Simulation summary

compound  symmetry  theory  3D F vacancy migration barrier [eV]
AlRb2F5  P4/mmm  r2SCAN (on a learned potential's structures, which DFT didn't relax again where its forces were small, with any size correction from that potential's own relaxations)  1.524